First-principles data

| crystal | symmetry | system | theory | remark | result |
|---|---|---|---|---|---|
| CdTe | - | interstitial zirconium ($\mathrm{Zr_{i}}$) diffusion, charge state +4 | r2SCAN | - | migration barrier (in all three dimensions) 1.53 eV |
| ordered ZnTe$_{0.75}$Se$_{0.25}$ | P$\bar{4}$3m, cubic | interstitial selenium ($\mathrm{Se_{i}}$) diffusion, path: the easiest | r²SCAN+rVV10 on a learned potential's paths | - | migration barrier 0.78 eV |
| zinc-blende BAs | - | interstitial palladium ($\mathrm{Pd_{i}}$) diffusion, charge state 0 | RPA+ on HSE06's orbitals | this method missed its lab check | migration barrier (in all three dimensions) 1.04 eV |
| MgO | - | interstitial silver ($\mathrm{Ag_{i}}$) diffusion, charge state +1 | HSE06 | this method missed its lab check | migration barrier (in all three dimensions) 0.12 eV |
| Si | - | interstitial indium ($\mathrm{In_{i}}$) diffusion, charge state +1 | HSE06 | - | migration barrier (in all three dimensions) 1.26 eV |
| α-quartz SiO$_{2}$ | - | interstitial gold ($\mathrm{Au_{i}}$) diffusion, charge state +1 | r2SCAN | this method missed its lab check | migration barrier (along [0 0 1]) 0.33 eV |
| CdMg$_{2}$TeSe$_{2}$ | Cmc2$_{1}$, orthorhombic | interstitial selenium ($\mathrm{Se_{i}}$) diffusion, path: the easiest | HSE06 on a learned potential's paths | - | migration barrier 0.49 eV |
| ZnS | F-43m | Br migration by the interstitial mechanism, zinc-blende, charge +1 | HSE06 | - | migration barrier (in all three dimensions) 0.86 eV |
| rhombohedral AlLaO$_{3}$ | R$\bar{3}$c, rhombohedral | interstitial chlorine ($\mathrm{Cl_{i}}$) diffusion, charge state +1 | r2SCAN | - | migration barrier (in all three dimensions) 1.70 eV |
| ordered CuInSe$_{1.5}$S$_{0.5}$ | C2, monoclinic | interstitial copper ($\mathrm{Cu_{i}}$) diffusion, ion charge: 1, path: the easiest | HSE06 on a learned potential's paths | - | migration barrier 0.22 eV |
| 4H-SiC | - | interstitial ruthenium ($\mathrm{Ru_{i}}$) diffusion, charge state +2 | r2SCAN | this method missed its lab check | migration barrier (within the (0 0 1) plane) 3.26 eV |
| zircon-type HfSiO$_{4}$ | - | interstitial fluorine ($\mathrm{F_{i}}$) diffusion, charge state +1 | CCSD(T) embedded in RPA+ | this method missed its lab check | migration barrier (along [1 0 0]) 2.00 eV |
| polar orthorhombic HfO$_{2}$ | Pca2$_{1}$, orthorhombic | interstitial zirconium ($\mathrm{Zr_{i}}$) diffusion, charge state +2, unpaired electrons: 2 | HSE06 | The search reached its limit of time before it had tried every likely hop, so a lower path is likelier than usual; r2SCAN's barrier changed by +0.51 eV from the smaller supercell to the larger, so it may not be converged in the cell's size; If the spin changes on the way, to 0 unpaired electrons, the barrier in r2SCAN could be as low as 2.00 eV; If the spin changes on the way, to 0 unpaired electrons, the barrier in HSE06 could be as low as 2.05 eV | migration barrier (within the (0 1 0) plane) 2.84 eV |
| garnet Al$_{5}$Y$_{3}$O$_{12}$ | Ia$\bar{3}$d, cubic | interstitial gold ($\mathrm{Au_{i}}$) diffusion, charge state -1 | r2SCAN | r2SCAN's barrier changed by +0.37 eV from the smaller supercell to the larger, so it may not be converged in the cell's size; In r2SCAN a form with the displaced host atom further from the guest, or the host further rearranged, lies up to 0.9 eV below the lowest compact form | migration barrier (in all three dimensions) 1.16 eV |
| ZnSe | - | interstitial indium ($\mathrm{In_{i}}$) diffusion, charge state +1 | HSE06 | - | migration barrier (in all three dimensions) 0.35 eV |
| Nb$_{3}$Se$_{4}$ | P6$_{3}$/m, hexagonal | interstitial selenium ($\mathrm{Se_{i}}$) diffusion, path: the easiest | r²SCAN on a learned potential's paths | - | migration barrier 0.20 eV |
| AlAs | - | $\mathrm{Va_{Al}}$-mediated $\mathrm{B_{Al}}$ diffusion, charge state -3 | r2SCAN | The lowest form's or the saddle's largest moves, in the smaller cell and then in HSE06, add up to over 0.8 Å, so HSE06's value is less sure | migration barrier (in all three dimensions) 2.74 eV; top of the highest hop in which the guest moves 2.74 eV |
| ZnO | - | $\mathrm{Va_{Zn}}$-mediated $\mathrm{In_{Zn}}$ diffusion, charge state -1 | r2SCAN | - | migration barrier (within the (0 0 1) plane) 1.16 eV; top of the highest hop in which the guest moves 0.65 eV; upper bound on the migration barrier (in all three dimensions) 1.21 eV |
| NiLa$_{2}$O$_{4}$ | Cmce, orthorhombic | vacancy-mediated nickel self-diffusion, ion charge: 2, path: the easiest | r²SCAN+U on a learned potential's paths | - | migration barrier 4.40 eV |
| CaWO4 | I41/a | Ca migration by the interstitial mechanism, charge: 2, path: the easiest | r²SCAN on a learned potential's paths | - | migration barrier 0.47 eV |
| ordered ferroelectric Hf$_{0.5}$Zr$_{0.5}$O$_{2}$ | Pc, monoclinic | interstitial carbon ($\mathrm{C_{i}}$) diffusion, charge state -2 | HSE06 | - | migration barrier (along [1 0 0]) 1.44 eV |
| wurtzite BeO | P6$_{3}$mc, hexagonal | interstitial zinc ($\mathrm{Zn_{i}}$) diffusion, charge state +2 | r2SCAN | - | migration barrier (within the (0 0 1) plane) 1.08 eV; upper bound on the migration barrier (in all three dimensions) 1.47 eV |
| Ge | - | interstitial chromium ($\mathrm{Cr_{i}}$) diffusion, charge state +1, unpaired electrons: 5 | r2SCAN | - | migration barrier (in all three dimensions) 0.41 eV |
| ZnTe | F-43m | Na migration by the vacancy mechanism, zinc-blende, on Zn's site, paired with a vacancy of Zn, charge -3 | r2SCAN | The guest and the vacancy have formal charges of one sign, so they may repel, and be kept together only by the definition; In r2SCAN a form with the empty site further from the guest, or the host further rearranged, lies up to 0.2 eV below the lowest compact form | migration barrier (in all three dimensions) 1.24 eV |